First-principles data

Formula  Space group  Method  Result
PdFeCl6  C2/c, monoclinic  HSE  largest sphere-integrated Fe moment magnitude 4.08 μB; largest sphere-integrated Pd moment magnitude 0.55 μB; largest sphere-integrated Cl moment magnitude 0.26 μB
FeMg2Na3O6  C2/m, monoclinic  HSE  largest sphere-integrated Fe moment magnitude 2.90 μB
lacunar spinel Mo4AlS8  F-43m, cubic  HSE  largest sphere-integrated Mo moment magnitude 0.18 μB
Mn(NH3)2Cl2  C2/m  HSE  largest sphere-integrated Mn moment magnitude 4.26 μB